compound, space group, case, functional, remark, result
Y3RhIn3Sn2, P-62m, -, DFT (r2SCAN), -, average Bader charge of Y 1.59 e; average Bader charge of Rh -1.40 e; average Bader charge of In -0.13 e; average Bader charge of Sn -1.50 e
ordered Ta₀.₅Nb₀.₅S₂, P3̄m1, 4 + 4 superlattice, DFT-LDA, -, calculated band gap Eg 0.0 eV
lead zirconate titanate 50/50, Cm, -4.5% biaxial strain in the (010) plane, HISS, -, min. optical phonon freq. at Γ (imag. as negative) 15.89 cm-1
Au₆Ca₂Ge₃, P6̄2m, -, PBEsol + spin-orbit coupling, -, superconducting gap Δ 0.24 meV; relative spread of the superconducting gap 21 %; London length λL 74 nm; SC coherence length (ξ) 260 nm; electronic heat capacity coefficient renormalised by electron-phonon coupling 15 mJ/(K² mol of formula units); total DOS at the Fermi level (both spins) 0.35 per eV per atom
AuFe₂NNi, P4/mmm, -, DFT (r2SCAN), -, d ln μ/d ln V of the magnetic moment μ 0.69; incompressibility K 188 GPa
AgMnO4, P21/c, "O vacancy, site 4e at 0.2 0.65 0.09", r2SCAN with HSE06 band edges, further charges may be stable, ZPL position for electron capture by a center of charge +2 1.18 eV; relaxation energy for electron capture in charge state +2 0.11 eV; emission peak energy for radiative electron capture in charge state +2 1.08 eV; emission linewidth at 300 K for electron capture by the +2 charge state 0.17 eV
C5H7N3O3, P21/c, -, hybrid DFT (HSE06), -, calculated Eg^dir 4.60 eV; calculated energy gap including spin-orbit interaction 4.60 eV
ordered Sn₀.₀₆₂₅Ge₀.₆₈₇₅Si₀.₂₅, P1, "neutral Ge-site vacancy (site 11 of 11), 32-atom cell, from the pure elements", MACE-MPA-0 (machine-learned potential), -, formation energy E_f 2.3 eV
GeOPtSc₄, Cmcm, -, DFT (r2SCAN), -, unscreened free-electron (Drude) plasma energy 1.28 eV; lowest principal unscreened plasma frequency 0.73 eV; lowest plasmon energy 9.46 eV; solar absorptivity of the opaque material 51 %; daylight transmittance of a 10 nm film 28 %; hyperbolic window width 0.00 eV
LiN₄ReSr₂, P2₁/m, -, DFT (r2SCAN), -, Re NQCC (absolute value) 309 MHz; frequency of the uppermost Re NQR line 81.8 MHz
CrO₆Rh₃, R3, -, hybrid DFT (HSE06), the magnetic order is undecided, max. atomic moment 2.44 μ_B; μ_0M_s 0.34 T; E(lowest non-FM order) − E(FM) 1 meV per magnetic atom
Ba4Ca2LaAgHf8O24, Pm, -, DFT (r2SCAN), -, ρ 8.05 g cm⁻³; energy above the lowest-energy combination of other phases 49 meV/atom; cohesive energy 6.97 eV/atom